Calculated properties

Co2GaGe (Fm-3m, No. 225) / PBEsol+DMFT / γ: 27.236 mJ/(mol K²)
half-Heusler ErNiSb(110) surface (F-43m, No. 216), 6.6 Å thick film / PBEsol+DMFT / γ: 1.659 mJ/(mol K²)